{"formula": "hexagonal F₃Gd", "sg": "#194", "xc": "PBEsol+U+D3(BJ)-ATM", "net magnetic moment per formula unit [μB]": 7.0}
{"formula": "rhombohedral Fe₃Ho₂Mg", "sg": "#166", "xc": "r2SCAN", "remark": "4f moments left out", "total magnetic moment per formula unit [μB]": 0.00}
{"formula": "tetragonal Au₂Se₂Sr", "sg": "#141", "xc": "r2SCAN", "net magnetic moment [μB/formula unit]": 0.00}
{"formula": "hexagonal CoRh", "sg": "#187", "xc": "MS2", "net magnetic moment [μB/formula unit]": 2.68}
{"formula": "trigonal ReSe₂Te₄W₂", "sg": "#156", "xc": "r2SCAN+rVV10", "remark": "doubtful", "total magnetic moment per formula unit [μB]": 0.29}
{"formula": "rhombohedral CoNi₂Ru", "sg": "#160", "xc": "PBE", "remark": "another spin order may be lower", "total magnetic moment per formula unit [μB]": 2.08}
{"formula": "cubic CrF₆Hf", "sg": "#225", "xc": "PBEsol", "remark": "another spin order may be lower", "total magnetic moment per formula unit [μB]": 4.0}
{"formula": "Li5O2(OH)", "sg": "Cm", "xc": "r2SCAN", "net moment [μB/formula unit]": 0.00}
{"formula": "tetragonal AlMg₃₀O₃₂V", "sg": "#123", "xc": "r2SCAN+U", "net moment per formula unit [μB]": 3.03}
{"formula": "cubic AlOSr₃", "sg": "#221", "xc": "r2SCAN", "magnetic moment per formula unit [μB]": 0.00}
{"formula": "Li3UO4", "sg": "I4/mmm", "xc": "r2SCAN+U", "net moment [μB per formula unit]": 0.00}
{"formula": "trigonal Bi₄Ca₄NbS₈Y₇", "sg": "#156", "xc": "r2SCAN", "remark": "the magnetic order is undecided", "magnetic moment [μB/formula unit]": 2.49}